Calculated properties

When Pd5Cu7 in C2/m is calculated with DFT-r2SCAN, the bulk resistivity times mean free path along the axis where the product is largest is 13.7 ×10⁻¹⁶ Ω m².

We ran DFT-PBEsol on HgPb3Se3Te in R3m (at 6 GPa) and found that its calculated band-gap energy is 0.0 eV.